Simulation summary

When Ti2Zr (No. 191) is calculated with EAM (force field), the cell volume V (3 atoms) is 58.63 Å³.
When Rh3ScBa2 (No. 71) is calculated with r²SCAN, the volume of the unit cell (12 atoms) is 303.4 Å³.
When ScWN3 (C2/m) is calculated with GGA-PBEsol, the unit cell volume is 253.7 Å³ and the number of formula units Z is 4.
When PbSrF4 (No. 129) is calculated with PET-MAD-S 1.6+D3(BJ) (machine-learned potential), the unit cell volume is 191.9 Å³ and the number of formula units Z is 2.
When Ti2GeO6 (No. 21) is calculated with GGA-PBEsol, the conventional cell volume is 338.4 Å³, the number of atoms in the cell is 18 and the volume per atom is 18.80 Å³.
When B2 RuSc is calculated with PET-MAD-S 1.6 (machine-learned potential), the volume of the conventional unit cell is 32.62 Å³ and the number of atoms in the cell is 2.
When Cd4Zn2SeTe5 (No. 156) is calculated with PET-MAD-S 1.6 (machine-learned potential), the unit cell volume is 381.9 Å³ and the number of formula units Z is 1.
We ran GGA-PBE on Ni2CoB3 (No. 12) and found that its cell volume V (24 atoms) is 191.7 Å³.